DFT results

Calculations on ordered Zn₀.₅Cd₀.₅S₀.₂₅Se₀.₇₅ (space group P4̄2₁m) with HSE yield a computed minimum direct band gap of 1.974 eV and a median optical excitation energy of 6.561 eV. Calculations on ScBC (space group P63/mmc) with r²SCAN yield a bulk modulus of 231 GPa. With r²SCAN, we obtain for SrBiSbO₆ (space group P3̄1c) a heat of formation of -1.8 eV per atom. With r2SCAN+rVV10, we obtain for Rb3YAc2S6 (space group C2/m) a ⟨q_Bader⟩(Rb) of 0.80 e, a ⟨q_Bader⟩(Y) of 2.05 e, a ⟨q_Bader⟩(Ac) of 2.06 e and a ⟨q_Bader⟩(S) of -1.43 e.